Hg3Te2S (Imm2) (temperature: 300) was studied in r²SCAN, where its S (undoped, 300 K, both scattering models in agreement) equals -39 μV/K.